First-principles data

GaB3N3P (Cm, monoclinic) by PBE+D3(BJ) → volume of the unit cell (Z = 2) 182.7 Å³
Nb5B3 (Pmc21) by DFT-r2SCAN → conventional cell volume (64 atoms) 835.8 Å³
Cs2NaTaS4 (cesium sodium tantalum sulfide) (Fddd, orthorhombic) by DFT-HSE06 → cell volume 2364 Å³, number of formula units Z 8, volume per atom 36.94 Å³
Rb3InI4 (rubidium indium iodide) (Cmmm, orthorhombic) by r²SCAN+rVV10 → conventional cell volume 749.0 Å³, number of atoms in the cell 16, volume per atom 46.81 Å³
rock-salt GaAs (Fm-3m) by DFT-r2SCAN → cell volume 151.5 Å³, number of atoms in the cell 8, volume per atom 18.94 Å³
AuCu3 (P63/mmc) by MACE-MPA-0 (machine-learned potential) → unit cell volume (8 atoms) 108.8 Å³, volume per atom 13.60 Å³
AgCd intermetallic (Pm-3m, cubic) by DFT-PBE → conventional cell volume 38.95 Å³, number of formula units Z 1, volume per atom 19.48 Å³
CaZrO3 (Cmcm) by HISS+SOC → unit-cell volume (Z = 4) 250.4 Å³, volume per atom 12.52 Å³
GaSiS (R-3m) by r²SCAN+D4 → cell volume (hexagonal axes) 383.9 Å³, number of formula units Z 6, volume per atom 21.33 Å³
MgZnTi2O6 (magnesium zinc titanium oxide) (R3, rhombohedral) by DFT-HSE06 → volume of the conventional unit cell (hexagonal axes) 307.5 Å³, number of formula units Z 3, volume per atom 10.25 Å³
hexagonal-diamond Ge (P63/mmc) by DFT-PBEsol → conventional cell volume 91.12 Å³, number of atoms in the cell 4, volume per atom 22.78 Å³
wurtzite SnC (P63mc) by DFT-PBEsol → volume of the conventional unit cell 64.00 Å³, number of atoms in the cell 4, volume per atom 16.00 Å³
B19 TiPt (Pmma) by BEEF-vdW → unit cell volume 63.17 Å³, number of formula units Z 2
GdC2 (gadolinium carbide) (I4/mmm, tetragonal) by DFT-PBEsol → cell volume (6 atoms) 83.76 Å³
SnCd2SiAsSb3 (P1, triclinic) by DFT-HSE06 → unit cell volume (8 atoms) 246.3 Å³
LiSnBr3 (lithium tin bromide) (R3c, rhombohedral) by PET-OMAD-S (machine-learned potential) → cell volume (hexagonal axes, 30 atoms) 850.1 Å³
Ba3Ca intermetallic (Pm-3m, cubic) by DFT-HSE06 → unit cell volume (4 atoms) 248.5 Å³
AgBa2O2F (R-3m, rhombohedral) by PBEsol+D3 → unit cell volume (hexagonal axes) 393.5 Å³, number of atoms in the cell 18
MgNb2RuSe6 (Pmn21) by r²SCAN+rVV10 → volume of the unit cell (80 atoms) 1593 Å³, volume per atom 19.91 Å³
half-Heusler SnNiTi by AM05 → volume of the unit cell 201.5 Å³, number of formula units Z 4
HgGeF6 (R-3, rhombohedral) by PET-MAD-S 1.6 (machine-learned potential) → conventional cell volume (hexagonal axes, 24 atoms) 321.6 Å³
Rh3Sn (Pm-3m) by DFT-r2SCAN → volume of the conventional unit cell (4 atoms) 60.40 Å³, volume per atom 15.10 Å³
BeNi2Si (beryllium nickel silicide) (P4/mmm, tetragonal) by r²SCAN+rVV10 → cell volume V (4 atoms) 39.07 Å³
YBiIn2O6 (yttrium bismuth indium oxide) (Pmn21, orthorhombic) by r²SCAN+rVV10 → conventional cell volume 263.6 Å³, number of formula units Z 2, volume per atom 13.18 Å³
Zn4SSe2Te (R3m, rhombohedral) by PET-OMat-S (machine-learned potential) → unit cell volume (hexagonal axes) 580.3 Å³, number of formula units Z 3
Ti2N2O (Cmc21, orthorhombic) by DFT-PBE → unit cell volume (Z = 4) 334.6 Å³
Nd6Ti8O25 (neodymium titanium oxide) (C2/c, monoclinic) by DFT-r2SCAN → unit cell volume 1967 Å³, number of atoms in the cell 156
Sr2PdAu5Ga2 intermetallic (P4mm, tetragonal) by MACE-MPA-0 (machine-learned potential) → unit cell volume (10 atoms) 227.9 Å³, volume per atom 22.79 Å³
AgNbCl6 (R-3) by r²SCAN+rVV10 → conventional cell volume (hexagonal axes) 573.8 Å³, number of formula units Z 3
Li3PuO4 (lithium plutonium oxide) (I4/mmm, tetragonal) by r²SCAN+U → cell volume (16 atoms) 165.0 Å³
KAu intermetallic (Cmcm, orthorhombic) by DFT-PBE → volume of the conventional unit cell (Z = 4) 271.7 Å³
CuAgSrBaO4 (Pmmm, orthorhombic) by PET-MAD-S 1.6 (machine-learned potential) → unit cell volume (8 atoms) 119.8 Å³